{"formula": "Zn4P6N12S", "sg": "I-43m, no. 217", "case": "Nd incorporated on the Zn sublattice", "xc": "r²SCAN with HSE06 band edges", "unpaired electrons outside 4f shells (charge +1)": 0.00, "unpaired electrons outside 4f shells (charge 0)": 1, "unpaired electrons outside 4f shells (charge -1)": 2, "unpaired electrons outside 4f shells (charge -2)": 1, "unpaired electrons outside 4f shells (charge -3)": 0.00}